[r2SCAN] tetragonal MgInSn (No. 107): ρλ figure of merit along the worst transport axis = 10.3 ×10⁻¹⁶ Ω m²
[r2SCAN] tetragonal Rh5Zn4Sn (No. 123): ρλ figure of merit along the worst transport axis = 24.9 ×10⁻¹⁶ Ω m²
[r2SCAN] hexagonal MgTaB4 (No. 191): ρλ figure of merit along the worst transport axis = 13.6 ×10⁻¹⁶ Ω m²
[r2SCAN] CuGe3P4 (Pmn21): ρλ figure of merit along the worst transport axis = 361 ×10⁻¹⁶ Ω m²